wolframite-type ScTaO4 (P2/c) by PBEsol -> mean nearest-neighbour (NN) distance of scandium for a coordination number of 8 2.385 angstrom